Calculated properties

When electrons in AgMg2F5 (Cmcm) is calculated with HSE06 + spin-orbit coupling, the Seebeck coefficient (1e+18 cm⁻³ doping, 600 K) is -512 μV K⁻¹, the Seebeck coefficient (1e+19 cm⁻³ doping, 600 K) is -316 μV K⁻¹ and the Seebeck coefficient (1e+20 cm⁻³ doping, 600 K) is -139 μV K⁻¹.